Within DFT (r2SCAN), hexagonal In5Sr (P6/mmm) is found to have a shear modulus of 13.5 GPa, a Young's modulus of 36.1 GPa, a Poisson ratio of 0.34, a density of 6.59 g/cm³, a hydrostatic bulk modulus of 36.2 GPa and a universal anisotropy index of 0.70.

monoclinic Lu2O11Ti4 (C2/c) was studied in DFT (r2SCAN), where its shear modulus equals 69.9 GPa, its Young's modulus equals 184 GPa, its Poisson ratio equals 0.32, its density equals 6.04 g/cm³, its hydrostatic bulk modulus equals 167 GPa and its universal anisotropy index equals 0.17.

tetragonal AgCs5O2Te (P4/mmm) was studied in DFT (r2SCAN), where its shear modulus equals 8 GPa and its Young's modulus equals 21 GPa.

Within DFT (r2SCAN), rhombohedral B2LuO6Sc (R-3) is found to have a shear modulus of 77 GPa and a Young's modulus of 201 GPa.

CuTiF6 (P-1) was studied in DFT (r2SCAN), where its shear modulus equals 24.7 GPa, its Young's modulus equals 55.0 GPa, its Poisson ratio equals 0.11, its density equals 3.70 g/cm³, its hydrostatic bulk modulus equals 18.6 GPa and its universal anisotropy index equals 3.0.

cubic Lu2MgS4 (Fd-3m) was studied in DFT (r2SCAN), where its shear modulus equals 28.8 GPa, its Young's modulus equals 76.1 GPa, its Poisson ratio equals 0.32, its density equals 5.08 g/cm³, its hydrostatic bulk modulus equals 70.5 GPa and its universal anisotropy index equals 0.48.

Within DFT (r2SCAN), tetragonal Nb4Rh5V (P4/mmm) is found to have a shear modulus of 87.9 GPa, a Young's modulus of 235 GPa, a Poisson ratio of 0.34, a density of 10.2 g/cm³, a hydrostatic bulk modulus of 237 GPa and a universal anisotropy index of 1.2.

Within DFT (r2SCAN), rhombohedral GaGeNi (R-3m) is found to have a shear modulus of 41.1 GPa, a Young's modulus of 111 GPa, a Poisson ratio of 0.35, a density of 7.49 g/cm³, a hydrostatic bulk modulus of 120 GPa and a universal anisotropy index of 0.38.